We ran DFT (PBEsol) on O2 Sb2 Te1 (space group I4/mmm) and found that its volume of the unit cell (Z = 2) is 182.6 Å³.
We ran r²SCAN+rVV10 on As2 Cd2 Ra1 (space group Pnma) and found that its volume of the unit cell is 553.2 Å³, its number of formula units Z is 4 and its volume per atom is 27.66 Å³.
When Ga1 Hf1 Se1 (space group P4/nmm) is calculated with HSEsol+SOC, the volume of the unit cell (Z = 2) is 110.0 Å³.
We ran DFT-LDA on PdNiCuIn (space group Pmmm) and found that its volume of the unit cell (Z = 1) is 53.75 Å³ and its volume per atom is 13.44 Å³.
We ran PBEsol0+SOC on N4 Na2 Ti1 W1 (space group I4̄) and found that its volume of the unit cell is 230.9 Å³ and its number of atoms in the cell is 16.
We ran HSE06 hybrid DFT on Mn1 Se2 Zn1 (space group R3̄m) (remark: not the ground state) and found that its volume of the unit cell (hexagonal axes) is 236.6 Å³ and its number of atoms in the cell is 12.
We ran r2SCAN meta-GGA on Co1 Ni5 (space group P6̄2m) and found that its volume of the unit cell (6 atoms) is 63.24 Å³.
When NiFe2Cl6 (space group C2) is calculated with r²SCAN+U+rVV10, the volume of the unit cell is 379.4 Å³ and the number of formula units Z is 2.